We ran GGA-PBEsol on Bi2Mg2Sr (space group P-3m1) and found that its unit cell volume (Z = 1) is 156.9 Å³.

When C4Hf2NbSc (space group P2/m) is calculated with PET-OMAD-S (machine-learned potential), the unit cell volume is 94.81 Å³ and the number of atoms in the cell is 8.

We ran GGA-PBEsol on Ga2BAs3 (space group Cmc21) and found that its unit cell volume (24 atoms) is 464.4 Å³.

When AuSbSn (space group F-43m) is calculated with r²SCAN, the unit cell volume (12 atoms) is 312.8 Å³.

When CaRu2Sb2 (space group I4/mmm) is calculated with HSEsol, the unit cell volume is 208.6 Å³, the number of formula units Z is 2 and the volume per atom is 20.86 Å³.

We ran r²SCAN on Cu2MgSr2Zn (space group Ibam) and found that its unit cell volume (24 atoms) is 595.7 Å³.

We ran GGA-PBE on MgCu2-type Al2Ca and found that its unit cell volume (Z = 8) is 512.9 Å³ and its volume per atom is 21.37 Å³.

We ran GGA-PBEsol on RuNiAl4 (space group R-3m) and found that its unit cell volume (hexagonal axes, 18 atoms) is 282.8 Å³.

When YAgS2 (space group P2/m) is calculated with r²SCAN, the unit cell volume (Z = 2) is 186.9 Å³ and the volume per atom is 23.37 Å³.

When Ba4S3Sr2Te3 (space group Cm) is calculated with GGA-PBEsol, the unit cell volume (24 atoms) is 834.5 Å³.

We ran r2SCAN+rVV10 on At2Ho2Si (space group R-3m) and found that its unit cell volume (hexagonal axes, Z = 3) is 495.0 Å³.

When GeLi8O8Si (space group Amm2) is calculated with rigid-ion Morse (force field), the unit cell volume is 342.8 Å³ and the number of atoms in the cell is 36.

When ErHBr2 (space group P63/mmc) is calculated with rVV10, the unit cell volume (Z = 2) is 176.5 Å³.

When CaCu2Te2 (space group P-3m1) is calculated with GGA-PBEsol, the unit cell volume is 115.1 Å³, the number of formula units Z is 1 and the volume per atom is 23.01 Å³.

We ran HISS+SOC on lithium selenogallate (space group I-42d) and found that its unit cell volume (Z = 4) is 368.7 Å³.

When Li2Pt (space group P6_3/mmc) is calculated with MACE-MPA-0 (machine-learned potential), the unit cell volume (Z = 2) is 82.16 Å³ and the volume per atom is 13.69 Å³.